DFT results

formula	symmetry	case	method	remark	result	expt.
Na2NiSi4O10	P-1, #2	-	r²SCAN+U	-	EFG tensor eigenvalue Vzz for Ni 8.58 ×10²¹ V/m²; asymmetry parameter η of the Ni EFG tensor 0.16; magnitude of e²qQ/h at the Ni site 33.6 MHz; maximum nickel nuclear quadrupole resonance (NQR) frequency 16.9 MHz	-
NaVOF4	P21/c	-	r²SCAN with spin–orbit coupling	-	energy separation of the spin-split valence bands 0.00 meV; k-linear spin-splitting coefficient of the valence band 0.00 eV Å; spin-splitting energy ΔE (CB) 0.00 meV; spin-splitting coefficient αCB 0.00 eV Å	-
Ra2HgF6	Immm, #71	-	r²SCAN	-	formation energy relative to the convex hull 51 meV per atom; energy of cohesion 4.16 eV/atom; density 7.44 g cm⁻³; formation energy with SOC -3.192 eV/atom	-
Pb5Zr4TiO15	Cm, #8	-	r²SCAN	-	Ti–O nearest-neighbor distance 1.83 angstrom; Zr–O nearest-neighbor distance 2.03 angstrom; Pb–O nearest-neighbor distance 2.40 angstrom	-
chalcopyrite CuInS2	I-42d	(110) surface, ending in S over CuIn, from the bulk band edges	HSE	-	surface IP 5.80 eV	CuInS2 (I-42d): surface ionisation energy 5.05 eV
ZnTe	P6422, #181	-3% biaxial strain in the (10-10) plane, other dimensions held	GW (G0W0 from HSE06)	-	calculated band-gap energy 1.64 eV	unstrained ZnTe (zinc blende, F-43m): band gap 2.25 eV
CuReBr6	C2/m, #12	-	HSE	-	calculated lowest direct bandgap 0.87 eV	-
Na2Cu7O2(SeO3)4Cl4	P-1	-	HSE	-	largest magnitude of the magnetisation integrated over one Cu-centred atomic sphere 0.74 μB; largest magnitude of the magnetisation integrated over one O-centred atomic sphere 0.14 μB	-
CuPt-ordered In0.5Ga0.5P	R3m, #160	-	DD-RSH-CAM with spin-orbit coupling	-	calculated band-gap energy 1.52 eV	band gap 1.8 eV (CuPt-ordered, 298 K, approximate, spontaneously ordered sample)
Cr(PO4)F	C2/c, #15	at 600 K	r²SCAN+U	-	upper cut-off frequency enclosing 50% of the integrated spectral thermal conductivity κ(ω) for 100 nm grains 108 cm^-1; upper cut-off frequency enclosing 90% of the integrated spectral thermal conductivity κ(ω) for 100 nm grains 369 cm^-1	-
Li2PbCrO4	I-42m, #121	-	SevenNet-l3i5 (machine-learned potential)	doubtful: the cell is unstable against strain in DFT	bulk modulus B 63 GPa	-
K2AgAs	Cmcm	-	r²SCAN+rVV10	-	G 13.0 GPa; tensile modulus 33.3 GPa; lateral contraction ratio ν 0.28; density 3.74 g cm⁻³; hydrostatic bulk modulus 25.0 GPa; universal anisotropy 1.3	-
Sc2CuAg3	P4mm, #99	-	r²SCAN	-	Drude plasma energy ħΩ_p 4.14 eV; √⟨v_F²⟩ 5.70 ×10⁵ m/s; ρλ 17.1 ×10⁻¹⁶ Ω m²; min. plasma freq. 3.54 eV; maximum Drude plasma frequency 4.41 eV; ρ × λ (best axis) 15.3 ×10⁻¹⁶ Ω m²	-
MnTe6O13	R-3, #148	-	r²SCAN+U	-	K/G 1.36; speed of longitudinal sound waves 3.81 km s⁻¹; vt 2.32 km s⁻¹; vm 2.56 km s⁻¹; Debye temperature 311 K; minimum lattice thermal conductivity κ_min 0.78 W/mK	-
CaY2Se3	Immm, #71	-	r²SCAN	-	imaginary part of the interband dielectric function at 3 eV 0.93; imaginary part of the interband dielectric function at 5 eV 6.8	-
GdRuC2	Cmcm, #63	-	r²SCAN	-	orbital-resolved DOS at EF for Gd 5d (eV⁻¹ per Gd atom) 0.39; orbital-resolved DOS at EF for Gd 4f (eV⁻¹ per Gd atom) 0.035; orbital-resolved DOS at EF for Ru 4d (eV⁻¹ per Ru atom) 0.71; orbital-resolved DOS at EF for C 2p (eV⁻¹ per C atom) 0.26	-
CaFe2O4-type BaLa2O4	-	-	r²SCAN+rVV10	-	magnetic moment 0.00 μB/atom	-
amorphous TiO2	-	Mn on Ti's site, mean over sites	HSE	this method failed its lab check; a learned potential made the glass	Hubbard correlation energy U_eff of the center with charge -1 0.97 eV	-
ScAgGe2	P4/mmm, #123	-	r²SCAN	-	D(EF) 0.43 per eV per atom	-
ZnGaAlTe2Se2	P1	-	HSE	-	calculated lowest direct bandgap 2.53 eV; calculated band gap in the presence of spin-orbit coupling 2.23 eV; calculated Eg^dir (with SOC) 2.37 eV	-
NaScP2S6	Fdd2, #43	Zr substitutional on Sc (Zr_{Sc}), 1 in 4	r²SCAN+D3(BJ)-ATM	-	total spin moment per cell 1 μB; largest on-site spin moment 0.496 μB	-
weberite-type Y3TaO7	C2221, #20	Zr substitutional on Y (Zr_{Y}), site 8c at 0.23 0.27 0.26, in the growth that favours it most	r²SCAN with HSE06 band edges	further charges may be stable	formation energy for EF in the middle of the band gap -0.89 eV	-
Al7P4As2Sb	R3m, #160	-	r²SCAN	-	frequency of the lowest Γ-point optical mode (negative values denote imaginary frequencies) 44.07 cm^-1; average κL at 300 K 36.03 W/mK; 300 K lattice thermal conductivity (LTC) transverse to the c axis 46.02 W/mK; isotopically pure lattice thermal conductivity κ_pure at 300 K, averaged over x, y and z 36.29 W/mK	-
NiPd3As8	R-3, #148	-	r²SCAN	metallic, and in good metals electrons carry most of the heat	K/G 1.90; speed of longitudinal sound waves 5.23 km s⁻¹; vt 2.91 km s⁻¹; vm 3.24 km s⁻¹; Debye temperature 370 K; minimum lattice thermal conductivity κ_min 0.91 W/mK	-